Simulation summary

[r2SCAN+rVV10] Hf4Co2Bi5 (P2/m): states at the Fermi level = 0.45 per eV per atom
[DFT (r2SCAN)] Sr2Au2Sn (C2/c): states at the Fermi level = 0.23 per eV per atom
[DFT (r2SCAN)] Sr2Ir3PdAs4 (P-4m2): states at the Fermi level = 0.41 per eV per atom
[DFT (r2SCAN)] Ag2Pd3Se6 (C2/m): states at the Fermi level = 0.46 per eV per atom
[DFT (r2SCAN)] CaPtCuGa2 (I-4m2): states at the Fermi level = 0.46 per eV per atom
[DFT (r2SCAN)] CaLa2Ir9 (R-3m): states at the Fermi level = 0.75 per eV per atom
[DFT (r2SCAN)] YTiN2 (R-3m): states at the Fermi level = 0.33 per eV per atom
[r2SCAN+rVV10] Au2BiSb3 (R-3): states at the Fermi level = 0.39 per eV per atom
[DFT (r2SCAN)] Sr8AgZn2 (C2/m): states at the Fermi level = 0.61 per eV per atom
[r2SCAN+rVV10] La6InSe5 (C2/m): states at the Fermi level = 0.47 per eV per atom
[DFT (r2SCAN)] Ba2Ag4Zn3Al (P-4m2): states at the Fermi level = 0.46 per eV per atom
[DFT (r2SCAN)] Ti2Ta2Nb5 (P-1): states at the Fermi level = 1.44 per eV per atom
[DFT (r2SCAN)] TaV4Sb4 (I4/m): states at the Fermi level = 0.41 per eV per atom
[DFT (r2SCAN)] BaPt2Al2 (P21/c): states at the Fermi level = 0.42 per eV per atom
[DFT (r2SCAN)] Y2Al (Pnma): states at the Fermi level = 0.78 per eV per atom
[r2SCAN+U] CoCrTeO6 (P-31c): states at the Fermi level = 0.27 per eV per atom